DFT results

Q: What does HSE give for AlInLi2S2Se2 (space group P1)?
A: The frequency of the lowest Γ-point optical mode (negative values denote imaginary frequencies) is 84.93 cm⁻¹.

Q: What does GGA-PBEsol give for Ni5In (space group C2/m)?
A: The frequency of the lowest Γ-point optical mode (negative values denote imaginary frequencies) is 109.0 cm⁻¹.

Q: What does GGA-PBEsol give for ScSbO3 (space group C2/m)?
A: The frequency of the lowest Γ-point optical mode (negative values denote imaginary frequencies) is -113.1 cm⁻¹, the orientationally averaged electronic relative permittivity εr,∞ is 5.797 and the directionally averaged long-wavelength refractive index is 2.408.

Q: What does GGA-PBEsol give for Co4Al3Ge (space group P4/mmm) (-2% biaxial strain in the (001) plane)?
A: The frequency of the lowest Γ-point optical mode (negative values denote imaginary frequencies) is 110.7 cm⁻¹.

Task: estimate the GGA-PBEsol result for MgY2Zn (space group P4/mmm).
Answer: frequency of the lowest Γ-point optical mode (negative values denote imaginary frequencies) 107.6 cm⁻¹, phonon-limited in-plane resistivity ρab at 300 K 110.5 micro-ohm cm, phonon-limited resistivity along the c axis at 300 K 58.90 micro-ohm cm, electron-phonon interaction constant lambda 0.479 and average distance an electron travels between collisions at 300 K 2.626 nm

Task: estimate the GGA-PBEsol result for Al6SbAs5 (space group Cm) (on the lattice of Ga6SbAs5).
Answer: frequency of the lowest Γ-point optical mode (negative values denote imaginary frequencies) 37.89 cm⁻¹

Task: estimate the r²SCAN result for Ge4Sn2S4TeSe (space group Cm) (remark: doubtful: it relaxed to a cell whose proportions differ from the given one's by over 8%).
Answer: frequency of the lowest Γ-point optical mode (negative values denote imaginary frequencies) 44.73 cm⁻¹

Task: estimate the GGA-PBEsol result for B2PAs (space group P-4m2) (-0.75% biaxial strain in the (100) plane).
Answer: frequency of the lowest Γ-point optical mode (negative values denote imaginary frequencies) 244.9 cm⁻¹

Q: What does GGA-PBEsol give for Ga5NP4 (space group R3m)?
A: The frequency of the lowest Γ-point optical mode (negative values denote imaginary frequencies) is 56.34 cm⁻¹.

Task: estimate the HSEsol result for copper(I) tetracyanoborate (space group P-43m) (-3% uniaxial strain along [001]).
Answer: frequency of the lowest Γ-point optical mode (negative values denote imaginary frequencies) 85.04 cm⁻¹

Q: What does r²SCAN give for AlGaHgSeTe3 (space group P1)?
A: The frequency of the lowest Γ-point optical mode (negative values denote imaginary frequencies) is 38.55 cm⁻¹.

Q: What does PET-OMat-S (machine-learned potential) give for Ga2Cd3 (space group P-3m1)?
A: The frequency of the lowest Γ-point optical mode (negative values denote imaginary frequencies) is 45.76 cm⁻¹.

Q: What does PET-MAD-S 1.6+D3(BJ) (machine-learned potential) give for Cs3AsS3 (space group R3m)?
A: The frequency of the lowest Γ-point optical mode (negative values denote imaginary frequencies) is 45.80 cm⁻¹.

Task: estimate the GGA-PBEsol result for Ge5Si3 (space group Cm) (-1% biaxial strain in the (010) plane).
Answer: frequency of the lowest Γ-point optical mode (negative values denote imaginary frequencies) 64.91 cm⁻¹

Task: estimate the r²SCAN result for BeMg3Te4 (space group Cm) (-0.5% uniaxial strain along [010]).
Answer: frequency of the lowest Γ-point optical mode (negative values denote imaginary frequencies) 42.95 cm⁻¹, orientationally averaged electronic relative permittivity εr,∞ 5.441 and directionally averaged long-wavelength refractive index 2.333

Q: What does r2SCAN+rVV10 give for ReHf2S3Te3 (space group P3m1)?
A: The frequency of the lowest Γ-point optical mode (negative values denote imaginary frequencies) is 16.41 cm⁻¹.

Q: What does rVV10 give for SnTa2S4Se2 (space group C2/m)?
A: The frequency of the lowest Γ-point optical mode (negative values denote imaginary frequencies) is 13.42 cm⁻¹.

Task: estimate the GGA-PBEsol result for Al3In2As2Sb3 (space group R3m) (-4.5% biaxial strain in the (0001) plane, other dimensions held).
Answer: frequency of the lowest Γ-point optical mode (negative values denote imaginary frequencies) 28.54 cm⁻¹

Q: What does PET-MAD-S 1.6 (machine-learned potential) give for PdTi4 (space group I4/mmm)?
A: The frequency of the lowest Γ-point optical mode (negative values denote imaginary frequencies) is 130.2 cm⁻¹.

Q: What does HSE give for AuW5 (space group Cmmm)?
A: The frequency of the lowest Γ-point optical mode (negative values denote imaginary frequencies) is 30.09 cm⁻¹.

Q: What does PET-OMat-S (machine-learned potential) give for BeCaBaSb2 (space group Cmc21) (-0.8% biaxial strain in the (100) plane)?
A: The frequency of the lowest Γ-point optical mode (negative values denote imaginary frequencies) is 52.17 cm⁻¹.

Task: estimate the GGA-PBEsol result for Sb2GeS (space group I-42d).
Answer: frequency of the lowest Γ-point optical mode (negative values denote imaginary frequencies) -112.1 cm⁻¹

Q: What does GGA-PBEsol give for ZrVAl2 (space group I4/mmm) (on the lattice of TiVAl2)?
A: The frequency of the lowest Γ-point optical mode (negative values denote imaginary frequencies) is 137.8 cm⁻¹, the phonon-limited in-plane resistivity ρab at 300 K is 20.00 micro-ohm cm, the phonon-limited resistivity along the c axis at 300 K is 22.91 micro-ohm cm, the electron-phonon interaction constant lambda is 0.459 and the average distance an electron travels between collisions at 300 K is 6.123 nm.

Task: estimate the CHGNet 0.3.0 (machine-learned potential) result for TaNb2Cr2Mo (space group Cmmm).
Answer: frequency of the lowest Γ-point optical mode (negative values denote imaginary frequencies) 37.25 cm⁻¹